DFT results

| Formula | Symmetry | Theory | Result |
|---|---|---|---|
| rhombohedral Cu<sub>5</sub>Ga | R32 | r²SCAN | cell volume (hexagonal axes) 214.0 Å³; number of formula units Z 3 |
| monoclinic NaCl<sub>2</sub> | C2/m | GGA-PBEsol | volume of the unit cell (Z = 4) 297.2 Å³ |
| trigonal InGa<sub>3</sub>As<sub>3</sub>Sb | P3m1 | DFT-LDA | conventional cell volume 199.0 Å³; number of formula units Z 1; volume per atom 24.88 Å³ |
| ScPdGe | P-62m | MS-PBEl | cell volume V 153.9 Å³; number of formula units Z 3 |
| tetragonal MgAt<sub>2</sub> | P4<sub>2</sub>/nmc | r2SCAN+D3(BJ) | unit-cell volume (6 atoms) 260.6 Å³; volume per atom 43.43 Å³ |
| monoclinic Cd<sub>4</sub>Zn<sub>2</sub>Te<sub>3</sub>S<sub>3</sub> | C2 | r²SCAN | cell volume V (Z = 2) 666.8 Å³ |
| tetragonal LaFeRhSi<sub>2</sub> | I-4m2 | r²SCAN | unit cell volume 172.5 Å³; number of formula units Z 2 |
| HfZrN2 | P4/mmm | GGA-PBE | unit cell volume 47.24 Å³; number of formula units Z 1 |
| tetragonal Nb<sub>3</sub>Rh | P4/mmm | vdW-DF3-opt1 | volume of the conventional unit cell 66.15 Å³; number of atoms in the cell 4 |
| monoclinic Fr<sub>5</sub>NaBr<sub>6</sub> | C2/m | r2SCAN+rVV10 | cell volume V 1082 Å³; number of atoms in the cell 24 |
| tetragonal HfNbSn | I4mm | r2SCAN+SOC | unit cell volume 121.7 Å³; number of atoms in the cell 6 |
| LiNbO3-type ZnSnO3 | R3c | rigid-ion Morse (force field) | unit-cell volume (hexagonal axes, Z = 6) 330.9 Å³ |